Simulation summary

When MoCrB2 (Amm2) is calculated with DFT-r2SCAN, the calculated band gap is 0.0 eV.